DFT results

Crystal  Symmetry  Functional  Result
PbRhO3  P63/mmc  vdW-DF2  unit cell volume (10 atoms) 150.5 Å³; volume per atom 15.05 Å³
GaAlP2  P3m1  PBEsol  volume of the conventional unit cell 81.15 Å³; number of formula units Z 1
MnAs2O6  P-31m  r²SCAN+U  cell volume V 94.41 Å³; number of atoms in the cell 9; volume per atom 10.49 Å³
epsilon-Ag3Sn  -  SevenNet-l3i5 (machine-learned potential)  cell volume V 156.3 Å³; number of atoms in the cell 8
InGa2Al2P5  Imm2  r2SCAN  unit cell volume 426.0 Å³; number of atoms in the cell 20
Ta3Al5  Cmmm  r2SCAN  unit cell volume 258.9 Å³; number of atoms in the cell 16
ZnAl3GeN5  Cm  r2SCAN  unit cell volume (20 atoms) 216.0 Å³
Sc2SbO  Pmmn  r2SCAN  volume of the unit cell (Z = 2) 144.2 Å³